Crystal, Space group, System, lab value, Theory, Remark, Result
hexagonal NiAlAm3S7 (nickel aluminum americium sulfide), #173, -, -, r²SCAN, -, calculated lowest direct bandgap 0.15 eV; calculated band gap with SOC 0.00 eV
V6Ge2P, P-62m, -, -, r²SCAN, -, reflectivity (450 nm) 52 %; reflectivity (550 nm) 57 %; reflectivity (633 nm) 59 %; reflectivity (650 nm) 59 %
Li4Fe3TeO12, P2, -, -, HSE, -, magnitude of the largest Fe magnetic moment within atomic spheres 3.27 μB; magnitude of the largest O magnetic moment within atomic spheres 0.12 μB
monoclinic Y2SnSe4 (yttrium tin selenide), #12, at 300 K, -, r2SCAN+rVV10, -, a-axis κ_ph within one 100 nm crystallite 0.73 W m⁻¹ K⁻¹; intragranular κ_lat along the b axis (grain size 100 nm) 1.2 W m⁻¹ K⁻¹; lattice contribution to the thermal conductivity along c within one grain of size 100 nm 0.76 W m⁻¹ K⁻¹
α-zinc pyrovanadate, #15, -, -, r²SCAN, -, ε_∞ (r2SCAN) 4.15
Bi2Te2Se, P21/m, -, -, r2SCAN+SOC, "The undoped crystal's own electrons and holes change the coefficient by 10 μV/K or more up to 10¹⁹ per cm³ at 300 K, up to 10²⁰ at 600 K and up to 10²¹ at 900 K, and the second set's often at heavier doping and lower temperature too. Those values, of which some even have their sign reversed, hang on the gap, and on giving electrons and holes the same relaxation time. r2SCAN usually makes a gap too narrow. HSE06 gives these bands a gap of 0.17 eV", undoped Seebeck coefficient along the third-best conducting direction at room temperature 37 uV/K; undoped Seebeck coefficient along the third-best conducting direction at 600 K 23 uV/K; undoped Seebeck coefficient along the third-best conducting direction at 900 K 47 uV/K
LaNb3O9, C2/m, -, LaNb3O9 (perovskite): band gap = 3.22 eV, HSE, -, calculated band gap 3.24 eV
monoclinic FeTa2Se6 (iron tantalum selenide), #12, -, -, r2SCAN+rVV10, -, layer thickness z_max − z_min from atomic coordinates 3.86 angstrom; bulk layer spacing d 6.32 angstrom; shortest interlayer contact 3.55 angstrom